DFT results

crystal, space group, case, theory, result, measured
BaSiB2Se6, P1, -, DFT-r2SCAN, computed minimum vertical gap between the valence and conduction bands 2.78 eV, -
Sb2S3, P-1, -, DFT-HSE06, computed minimum vertical gap between the valence and conduction bands 2.75 eV; computed E_g (with SOC) 2.41 eV; computed direct band gap with SOC 2.71 eV, "Sb2S3 (Pnma): smallest direct gap = 1.72 eV (single crystal, direct, optical absorption), band gap = 1.62 eV"
MoGaTe2Se, R3m, -, DFT-HSE06, computed minimum vertical gap between the valence and conduction bands 1.24 eV; computed E_g (with SOC) 0.96 eV, -
orthorhombic Ta2ZnO6, -, -, GW (G₀W₀@r2SCAN), computed minimum vertical gap between the valence and conduction bands 5.07 eV; VBM quasiparticle weight Z 0.76; quasiparticle residue at the bottom of the conduction band 0.80; computed E_g (with SOC) 4.94 eV; computed direct band gap with SOC 5.00 eV, band gap = 4.36 eV
BiAgBaSe3, Cmcm, -, DFT-HSE06, computed minimum vertical gap between the valence and conduction bands 1.98 eV, -
CdK4Rb2P2Te, R-3m, -, DFT-HSE06, computed minimum vertical gap between the valence and conduction bands 1.71 eV; computed E_g (with SOC) 1.54 eV, -
C18H38N4O7, C2, -, r2SCAN+rVV10, computed minimum vertical gap between the valence and conduction bands 5.30 eV, -
HBr3, P-1, -, r2SCAN+rVV10, computed minimum vertical gap between the valence and conduction bands 1.86 eV, -
HfNI, R-3m, -, DFT-HSE06, computed minimum vertical gap between the valence and conduction bands 2.99 eV; computed E_g (with SOC) 1.32 eV, -
Ca2AsBr, R-3m, -, DFT-HSE06, computed minimum vertical gap between the valence and conduction bands 2.26 eV, -
MnAu2(CN)8·8H2O, P-1, -, DFT-HSE06, computed minimum vertical gap between the valence and conduction bands 3.59 eV; computed E_g (with SOC) 3.58 eV, -
NpYLi2F8, I-4, -, DFT-HSE06, computed minimum vertical gap between the valence and conduction bands 4.07 eV, -
CdOHCl, P3m1, -, DFT-HSE06, computed minimum vertical gap between the valence and conduction bands 4.21 eV; computed E_g (with SOC) 3.94 eV, -
Rb2NaZn2H5C4O14, P21/c, -, DFT-HSE06, computed minimum vertical gap between the valence and conduction bands 6.33 eV; computed E_g (with SOC) 6.33 eV, -
W2AmRbO8, C2/c, -, DFT-HSE06, computed minimum vertical gap between the valence and conduction bands 3.50 eV, -
Cr2Sr2KF11, I4/mmm, -, DFT-HSE06, computed minimum vertical gap between the valence and conduction bands 6.03 eV, -
Pu2YNa3Te6, C2/m, -, DFT-HSE06, computed minimum vertical gap between the valence and conduction bands 1.84 eV, -
Sc2Co2Ca5O12, C2, -, DFT-HSE06, computed minimum vertical gap between the valence and conduction bands 3.15 eV, -
Ba3Mn2O8, R-3m, -, DFT-r2SCAN, computed minimum vertical gap between the valence and conduction bands 2.01 eV, -
NiMg2I6, P-31m, -, r2SCAN+U+rVV10, computed minimum vertical gap between the valence and conduction bands 2.14 eV; computed E_g (with SOC) 1.80 eV, -
SrTa2O6, Pnma, on the r2SCAN structure, "G₀W₀@r2SCAN, plus r2SCAN's shift by spin-orbit coupling", computed minimum vertical gap between the valence and conduction bands 5.27 eV, band gap = 4.4 eV (orthorhombic)
VFe2S4, P-1, -, DFT-HSE06, computed minimum vertical gap between the valence and conduction bands 0.83 eV, -
AgLiH2F8, P-1, -, r2SCAN+rVV10, computed minimum vertical gap between the valence and conduction bands 1.89 eV, -
C12H9BrN2, P-1, -, r2SCAN+rVV10, computed minimum vertical gap between the valence and conduction bands 2.28 eV, -